First-principles data

trigonal Al2InN4Sc (P3m1) | MACE-MPA-0 (machine-learned potential) | lowest Γ-point phonon frequency excluding acoustic modes (imaginary reported as negative) 52.35 cm-1
InSb2Se, sheet, two layers, parallel, Sb over Se | rVV10 (remark: doubtful) | WF 5.36 eV
tetragonal MgO6PtTa (P4_2nm) | DFT-r2SCAN | size of the spin moment per platinum atom with spin-orbit interaction included 0.20 μB | spin contribution to the total magnetic moment with SOC 0.68 μB per formula unit
rhombohedral BiI3 (R-3) | AM05 (remark: it relaxed far from the starting structure) | a 7.774 Å | unit-cell parameter c 36.164 Å; vs measured: a = 7.52, c = 20.7 Å
tetragonal Cu5FeGa2 (P4/mmm) | DFT-r2SCAN | N(EF) 0.37 per eV per atom
tetragonal CdCu2O4 (I4_1/amd) | DFT (LDA) (remark: doubtful: it includes the strain energy of another functional's geometry) | enthalpy of formation -0.77 eV per atom
A15 AuTa3 (321) (Pm-3n) | DFT-r2SCAN | WF 4.04 eV
tetragonal Co3In2Nb (P4/mmm) | DFT-r2SCAN | K0 131 GPa
FeSi-type AlPt, +1.6% (111) biaxial strain, out-of-plane dimension fixed | DFT-r2SCAN | mean nearest-neighbour (NN) spacing 2.623 Å | shortest Al nearest-neighbour distance 2.618 Å | longest Al bond length in the first coordination shell 2.666 Å
orthorhombic Al4Au4La3 (Immm) | DFT-r2SCAN | lanthanum 5d occupation number per atom 2.1 | La 5d-band center vs. EF (occupied states) -2.26 eV | lanthanum 4f occupation number per atom 0.2 | La 4f-band center vs. EF (occupied states) -1.80 eV | gold 5d occupation number per atom 9.5 | Au 5d-band center vs. EF (occupied states) -5.30 eV
orthorhombic As3CaFe4 (Pnma) | DFT-r2SCAN | modulus of elasticity in shear 40.4 GPa | Young's modulus of elasticity 102 GPa | Poisson ratio (ν) 0.27 | D_calc 6.11 g/cm3 | inverse volume compressibility 73.4 GPa | elastic anisotropy (universal index) 0.42
ZrRuIrAl (F-43m) | DFT-r2SCAN | enthalpy of formation -0.98 eV per atom
Au(100) grown on Y2GeO5(10-1) | r2SCAN+rVV10 (remark: this method failed a lab check: work of separation) | work of separation W_sep 0.738 J/m2
cubic Ni3Te4 (Fd-3m) | DFT-r2SCAN | spin polarization ratio at the Fermi level -1 %
orthorhombic Cs2O2Pd (Cmc2_1) | DFT-r2SCAN | mh* (harmonic average over directions) 2.098 mₑ
orthorhombic CaRuZn (Imma) | DFT-r2SCAN | N(EF) 0.53 per eV per atom